Computed values

Q: What does r²SCAN give for BaSrBiSbO6 in R3?
A: The unit cell volume (hexagonal axes, Z = 3) is 458.7 Å³.

Task: estimate the MACE-MPA-0 (machine-learned potential) result for orthorhombic CrTiZrN₃ in Imm2, no. 44.
Answer: unit cell volume 122.3 Å³ and number of formula units Z 2

Task: estimate the PBE+D3(BJ) result for rhombohedral NbS₂ in R3̄m, no. 166.
Answer: unit cell volume (hexagonal axes, 9 atoms) 169.5 Å³

Task: estimate the GGA-PBEsol result for trigonal CdHfN₂ in P3m1, no. 156.
Answer: unit cell volume (Z = 1) 53.68 Å³ and volume per atom 13.42 Å³

Task: estimate the r²SCAN result for Rh5Zn4Ga in P4/mmm.
Answer: unit cell volume 133.2 Å³, number of atoms in the cell 10 and volume per atom 13.32 Å³

Q: What does r²SCAN give for pretulite (ScPO₄)?
A: The unit cell volume is 251.3 Å³ and the number of atoms in the cell is 24.

Task: estimate the GGA-PBEsol result for orthorhombic Ta₂O₅ in Pmmn, no. 59.
Answer: unit cell volume 193.5 Å³ and number of atoms in the cell 14

Q: What does r²SCAN give for tetragonal Th₂SbON in I4̄m2, no. 119?
A: The unit cell volume (Z = 2) is 212.0 Å³.

Task: estimate the DFT-LDA result for cubic AuNiIn in F4̄3m, no. 216.
Answer: unit cell volume 220.2 Å³ and number of atoms in the cell 12

Q: What does SCAN give for xenotime YPO₄?
A: The unit cell volume is 285.6 Å³ and the number of atoms in the cell is 24.

Task: estimate the r²SCAN+D3(BJ) result for triclinic C₁₀H₆N₂O₂ in P1̄, no. 2.
Answer: unit cell volume 420.6 Å³, number of formula units Z 2 and volume per atom 10.51 Å³

Q: What does PET-MAD-S 1.6 (machine-learned potential) give for orthorhombic PbCdTe₂ in Pmn2₁, no. 31?
A: The unit cell volume is 261.6 Å³ and the number of formula units Z is 2.

Task: estimate the GGA-PBEsol result for AuInSn in R-3m.
Answer: unit cell volume (hexagonal axes, 18 atoms) 432.1 Å³

Task: estimate the HSE result for tetragonal Zn₄SiO₆ in I4̄2d, no. 122.
Answer: unit cell volume 535.0 Å³ and number of formula units Z 4

Task: estimate the GGA-PBE result for hexagonal ScTl₃C₃ in P6₃/mmc, no. 194.
Answer: unit cell volume 247.1 Å³ and number of formula units Z 2

Task: estimate the SevenNet-0+D3(BJ) (machine-learned potential) result for Al3GaS4F4 in P3m1.
Answer: unit cell volume 240.5 Å³ and number of formula units Z 1

Task: estimate the PET-OMat-S (machine-learned potential) result for cubic Hf₃Sb in Pm3̄m, no. 221.
Answer: unit cell volume (4 atoms) 86.71 Å³

Task: estimate the rev-vdW-DF2 result for K2PdCl4 in P4/mmm.
Answer: unit cell volume (Z = 1) 200.8 Å³ and volume per atom 28.68 Å³

Q: What does r²SCAN give for monoclinic Cu₂ZnSnS₂TeSe in Cm, no. 8?
A: The unit cell volume is 362.7 Å³ and the number of formula units Z is 2.

Task: estimate the PET-OMat-S (machine-learned potential) result for Ru3Ir in Pmm2.
Answer: unit cell volume 55.73 Å³ and number of formula units Z 1

Q: What does GGA-PBE give for hcp Cd?
A: The unit cell volume is 45.62 Å³ and the number of atoms in the cell is 2.

Q: What does PET-MAD-S 1.6 (machine-learned potential) give for orthorhombic CdHgTe₂ in Pmn2₁, no. 31?
A: The unit cell volume is 283.2 Å³ and the number of atoms in the cell is 8.

Q: What does MACE-MPA-0 (machine-learned potential) give for TiTa2Ge2Si4 in C222?
A: The unit cell volume is 268.5 Å³, the number of atoms in the cell is 18 and the volume per atom is 14.91 Å³.

Task: estimate the GGA-PBE result for CdZnSe2 in R3m.
Answer: unit cell volume (hexagonal axes) 318.7 Å³ and number of formula units Z 3